Calculated properties

[DFT (r2SCAN)] Cr1 Gd4 O1 S6 [Cc, No. 9]: net spin moment = 0.00 Bohr magnetons per atom
[DFT (r2SCAN)] Mn2NbAl [Fm-3m]: net spin moment = 1.30 Bohr magnetons per atom
[hybrid DFT (HSE06)] CoPd2Zn [P4mm], -0.75% biaxial strain in the (001) plane: net spin moment = 0.61 Bohr magnetons per atom
[r2SCAN+rVV10] InGeAsO6 [P312]: net spin moment = 0.00 Bohr magnetons per atom
[DFT (r2SCAN)] ordered CdSe0.5S0.5 [I-42d, No. 122]: net spin moment = 0.00 Bohr magnetons per atom
[DFT (r2SCAN)] Ce2 Nd2 O7 [Cmcm, No. 63] (remark: 4f moments left out): net spin moment = 0.00 Bohr magnetons per atom
[r2SCAN0] L12 FePd3: net spin moment = 1.16 Bohr magnetons per atom [expt.: saturation moment per atom 1.1 μB (Cu3Au type, atomically ordered, low temperature)]
[DFT (r2SCAN)] Gd3 Ru4 Si12 [Cmce, No. 64]: net spin moment = 0.00 Bohr magnetons per atom
[DFT (LDA)] MgMnSi [P4/nmm]: net spin moment = 0.56 Bohr magnetons per atom
[DFT (r2SCAN)] HfCoGe [P-62m]: net spin moment = 0.00 Bohr magnetons per atom
[DFT (r2SCAN)] Mn3 Ti1 V2 [P4/mmm, No. 123]: net spin moment = 0.21 Bohr magnetons per atom
[r2SCAN+rVV10] Cr1 Te4 V1 [C2/m, No. 12]: net spin moment = 0.65 Bohr magnetons per atom
[r2SCAN+rVV10] Bi1 Sr1 Y1 [I4/mmm, No. 139]: net spin moment = 0.25 Bohr magnetons per atom
[DFT (PBEsol)] Ga1 Mn2 Ta1 [P4/mmm, No. 123], +1.2% biaxial strain in the (001) plane: net spin moment = 0.50 Bohr magnetons per atom
[r2SCAN+rVV10] S1 Se5 [P2/c, No. 13]: net spin moment = 0.00 Bohr magnetons per atom
[DFT (r2SCAN)] Co2 Mo2 Si2 Zr3 [P21, No. 4] (remark: the magnetic order is undecided): net spin moment = 0.00 Bohr magnetons per atom
[DFT (r2SCAN)] SrSn4 [R-3m]: net spin moment = 0.00 Bohr magnetons per atom
[hybrid DFT (HSE06)] Gd6 O12 W1 [R-3, No. 148]: net spin moment = 0.00 Bohr magnetons per atom
[DFT (PBEsol)] Mn6 Sn1 Zn1 [P-6m2, No. 187] (remark: not the ground state): net spin moment = 0.85 Bohr magnetons per atom
[HSE06+D3] dhcp La: net spin moment = 0.00 Bohr magnetons per atom
[r2SCAN+U+rVV10] ordered TiI0.5BrCl0.5 [Pmn21, No. 31]: net spin moment = 0.00 Bohr magnetons per atom
[r2SCAN+rVV10] Fe1 Fr1 Se2 [C2/c, No. 15]: net spin moment = 0.00 Bohr magnetons per atom
[r2SCANh] In2AlP3 [P3m1]: net spin moment = 0.00 Bohr magnetons per atom
[WC] Ag1 Au2 Ni1 Pd2 [P3m1, No. 156]: net spin moment = 0.07 Bohr magnetons per atom
[r2SCAN+D4] skutterudite CeFe4P12: net spin moment = 0.00 Bohr magnetons per atom
[r2SCAN+rVV10] Au6 O1 Rb12 [R-3, No. 148]: net spin moment = 0.00 Bohr magnetons per atom
[DFT (r2SCAN)] Co1 Ni5 Zn6 [Cmmm, No. 65]: net spin moment = 0.00 Bohr magnetons per atom
[DFT (r2SCAN)] Mg1 Ru3 Ta2 [P4/mmm, No. 123]: net spin moment = 0.00 Bohr magnetons per atom
[DFT (r2SCAN)] Cr1 Fe1 Si2 [P21, No. 4]: net spin moment = 0.00 Bohr magnetons per atom
[DFT (r2SCAN)] Co2 Ti3 Zn3 [P-62m, No. 189]: net spin moment = 0.00 Bohr magnetons per atom
[DFT (PBEsol)] CoAl4 [R-3m]: net spin moment = 0.11 Bohr magnetons per atom
[DFT (r2SCAN)] Ge2 Pt1 Tb1 [Immm, No. 71] (remark: 4f moments left out): net spin moment = 0.00 Bohr magnetons per atom